At the DFT-r2SCAN level, Lu2TlC [P63/mmc] shows an imaginary part of the interband dielectric function at 0.5 eV of 18, an imaginary part of the interband dielectric function at 0.75 eV of 19, an imaginary part of the interband dielectric function at 1 eV of 20, an imaginary part of the interband dielectric function at 1.25 eV of 17, an imaginary part of the interband dielectric function at 1.5 eV of 18 and an imaginary part of the interband dielectric function at 2 eV of 11.